Calculated properties

When HoTh2As3 (I4/mmm) is calculated with r2SCAN, the unit cell volume is 315.4 Å³, the number of formula units Z is 2 and the volume per atom is 26.28 Å³. When intermetallic LaAu (Cmcm) is calculated with r²SCAN+rVV10, the unit cell volume (8 atoms) is 217.8 Å³. We ran SCAN on Be19SiO2N10 (P63/mmc) and found that its unit cell volume (Z = 2) is 457.6 Å³. We ran PBEsol on intermetallic Ta2Ni (P4/nmm) and found that its unit cell volume is 91.51 Å³ and its number of atoms in the cell is 6. We ran r2SCAN on Li3Te2 (lithium telluride) (C2) and found that its unit cell volume (Z = 32) is 3909 Å³ and its volume per atom is 24.43 Å³. We ran SevenNet-0+D3(BJ) (machine-learned potential) on La4HF3Cl8 (Imm2) and found that its unit cell volume (32 atoms) is 740.7 Å³. When Sr2CrNbO6 (Fm-3m) is calculated with PBEsol+U (remark: not the ground state), the unit cell volume (Z = 4) is 489.3 Å³. We ran PBEsol on Zn8S5Se3 (P3m1) and found that its unit cell volume is 325.8 Å³ and its number of formula units Z is 1. We ran PBEsol on InSn2Te3 (indium tin telluride) (P-3m1) and found that its unit cell volume (6 atoms) is 182.5 Å³ and its volume per atom is 30.41 Å³. When Cs3TaO4 (I-42m) is calculated with r2SCAN, the unit cell volume is 416.2 Å³ and the number of formula units Z is 2. When In4P3N (P-43m) is calculated with MACE-MPA-0 (machine-learned potential), the unit cell volume is 187.3 Å³, the number of formula units Z is 1 and the volume per atom is 23.42 Å³. We ran r²SCAN+rVV10 on LaCeCu2Bi2Sb2 (P4mm) and found that its unit cell volume (8 atoms) is 201.8 Å³. We ran r2SCAN on Co4GaGe3 (cobalt gallium germanide) (R3) and found that its unit cell volume (hexagonal axes, Z = 3) is 294.0 Å³. We ran r2SCAN on MgZnO2 (Pmc21) and found that its unit cell volume is 94.48 Å³ and its number of formula units Z is 2. When ordered Cd0.2Zn0.8Se (I-4) is calculated with r²SCAN+rVV10, the unit cell volume (20 atoms) is 470.6 Å³ and the volume per atom is 23.53 Å³. When intermetallic LiLu2Pt (Fm-3m) is calculated with r2SCAN, the unit cell volume (Z = 4) is 320.8 Å³. We ran r2SCAN on L12 Rh3Ta and found that its unit cell volume is 58.45 Å³, its number of atoms in the cell is 4 and its volume per atom is 14.61 Å³. When NbTaS3Se (P3m1) is calculated with PBE+D3(BJ), the unit cell volume (6 atoms) is 116.4 Å³. When CrSbSe3 (Pnma) is calculated with r²SCAN+rVV10, the unit cell volume is 469.8 Å³, the number of formula units Z is 4 and the volume per atom is 23.49 Å³. When In3Al3As2Sb4 (P3m1) is calculated with r²SCANh+SOC, the unit cell volume (12 atoms) is 357.3 Å³ and the volume per atom is 29.78 Å³. We ran rev-vdW-DF2 on CdClI (P21/m) and found that its unit cell volume is 190.0 Å³ and its number of atoms in the cell is 6. We ran PBEsol on ordered In0.25Ga0.75N (P-4m2) and found that its unit cell volume is 98.47 Å³ and its number of atoms in the cell is 8. We ran MACE-MPA-0 (machine-learned potential) on Pb3Zr2TiO9 (lead zirconium titanium oxide) (Amm2) and found that its unit cell volume (30 atoms) is 435.2 Å³ and its volume per atom is 14.51 Å³. When UB2 (uranium boride) (P6/mmm) is calculated with PET-OMATPES (a learned potential that was trained on r²SCAN), at its own relaxed structure and not DFT's, the unit cell volume is 33.36 Å³ and the number of atoms in the cell is 3.